1. MgBeZnSe3 (magnesium beryllium zinc selenide) (P3m1): r2SCANh unit cell volume (Z = 1) 131.6 Å³
2. Mg2S4SeZn3 (R3m): PET-OMAD-S (machine-learned potential) volume of the unit cell (hexagonal axes) 634.6 Å³, number of atoms in the cell 30
3. NiAs-type titanium(II) telluride: PBE cell volume 84.97 Å³, number of formula units Z 2
4. CSV2 (P6_3/mmc): r2SCAN volume of the conventional unit cell (8 atoms) 89.97 Å³, volume per atom 11.25 Å³
5. Zr5Pb3As (zirconium lead arsenide) (P6_3/mcm): r2SCAN volume of the conventional unit cell 400.5 Å³, number of formula units Z 2
6. NaLiVNbS6 (R3): PBE unit cell volume (hexagonal axes) 694.4 Å³, number of atoms in the cell 30
7. CuNbVO6 (copper niobium vanadium oxide) (P1): SevenNet-l3i5 (machine-learned potential) cell volume 130.3 Å³, number of atoms in the cell 9
8. PdSnF6 (palladium tin fluoride) (R-3): r2SCAN conventional cell volume (hexagonal axes, 24 atoms) 338.4 Å³